DFT results

| Formula | Space group | Theory | DOS at E_F [per eV per atom] |
|---|---|---|---|
| monoclinic TiO | Pm, No. 6 | r²SCAN+U | 0.076 |
| cubic TaFeCoGa | F-43m, No. 216 | r2SCAN | 0.28 |
| triclinic Cr9(PO4)8 | P-1, No. 2 | r²SCAN+U | 0.25 |
| Cu3SbF12 | Im-3m | r2SCAN | 0.37 |
| tetragonal Ca2RuRh3Si4 | P-4m2, No. 115 | r2SCAN | 0.33 |
| YPd2Sn2 | P4/nmm | r2SCAN | 0.49 |
| cubic Sc2RhAg | Fm-3m, No. 225 | r2SCAN | 0.62 |
| rhombohedral Th3Au4 | R-3, No. 148 | r2SCAN | 0.89 |
| orthorhombic Ba4Au3In | Pmm2, No. 25 | r2SCAN | 0.64 |
| monoclinic LaYFe2Si4 | Pm, No. 6 | r2SCAN | 0.39 |
| Mg3Co2Al7 | C2/c | r2SCAN | 0.36 |
| tetragonal CoNi2Al3 | P4/mmm, No. 123 | r2SCAN | 0.34 |
| orthorhombic SrPdZn2 | Cmcm, No. 63 | r2SCAN | 0.54 |
| tetragonal Fe3Rh2 | P4/mmm, No. 123 | r2SCAN | 0.52 |
| Ag5Sb | P-62m | r2SCAN | 0.32 |
| orthorhombic La5Pt6In11 | Cmmm, No. 65 | r2SCAN | 0.25 |
| tetragonal NiRuIr2 | P4/mmm, No. 123 | r2SCAN | 1.17 |
| Pt2Ag4Au3 | P-1 | r2SCAN | 0.30 |
| LaRh5P3 | Cmcm | r2SCAN | 0.45 |
| monoclinic Sr6Ca2Mn5Fe3O24 | P2, No. 3 | r²SCAN+U | 0.080 |
| MgZr4Pd5 | P4/mmm | r2SCAN | 0.89 |
| CuV2Te4 | Pm | r2SCAN | 0.44 |
| tetragonal MgPd5Au2 | I4/mmm, No. 139 | r2SCAN | 0.55 |
| tetragonal Zr3Cu4Sn6 | I4/mmm, No. 139 | r2SCAN | 0.26 |
| tetragonal Cs2CrI4 | I4/mmm, No. 139 | r²SCAN+U+rVV10 | 0.11 |
| tetragonal LaZrTi | P4/nmm, No. 129 | r2SCAN | 1.10 |
| Sc2ZrPt3 | Cmmm | r2SCAN | 0.73 |
| cubic Ba2SrSbO6 | Fm-3m, No. 225 | r2SCAN | 0.56 |
| orthorhombic YbNi | Pnma, No. 62 | r2SCAN | 2.07 |
| hexagonal Au9Ga2Bi | P6/mmm, No. 191 | r2SCAN | 0.25 |
| monoclinic Sc4SiTeSe2 | P2/m, No. 10 | r2SCAN | 0.42 |
| orthorhombic La5AgZn2 | Ibam, No. 72 | r2SCAN | 0.99 |